DFT results

Compound  Space group  Functional  Result
TiVO4  P-421m  SevenNet-0 (machine-learned potential)  cell volume 127.4 Å³; number of formula units Z 2
Ca3SnF2 (calcium tin fluoride)  Cmcm, #63  MS1  unit cell volume 564.3 Å³; number of atoms in the cell 24
SOI2  P21/m, #11  r²SCAN+D3(BJ)  volume of the conventional unit cell 245.0 Å³; number of formula units Z 2; volume per atom 30.62 Å³
LiAlCl4 (lithium aluminum chloride)  P-42c, #112  DFT-PBEsol  conventional cell volume (12 atoms) 317.5 Å³
Sn3Ge3Si2  P3m1  SevenNet-l3i5 (machine-learned potential)  conventional cell volume 216.5 Å³; number of formula units Z 1; volume per atom 27.06 Å³
CsRbFeH4 (cesium rubidium iron hydride)  I-4m2, #119  MACE-MPA-0 (machine-learned potential)  volume of the conventional unit cell (Z = 2) 322.8 Å³
Na4BaO3 (sodium barium oxide)  Cc, #9  DFT (r2SCAN)  unit-cell volume (32 atoms) 568.0 Å³
CsCl-type LiPd  Pm-3m, #221  MACE-MPA-0 (machine-learned potential)  unit-cell volume (Z = 1) 26.94 Å³; volume per atom 13.47 Å³
GaAlN2 (gallium aluminum nitride)  Pmmn, #59  DFT (r2SCAN)  volume of the conventional unit cell 70.62 Å³; number of formula units Z 2
CuPt-ordered InGaSb2  R3m, #160  DFT (LDA)  cell volume V (hexagonal axes) 369.3 Å³; number of formula units Z 3
LiCa2Ga intermetallic  Fm-3m, #225  DFT (r2SCAN)  unit-cell volume 420.6 Å³; number of atoms in the cell 16
BaYMg17 intermetallic  R3m, #160  DFT (r2SCAN)  cell volume (hexagonal axes) 1436 Å³; number of formula units Z 3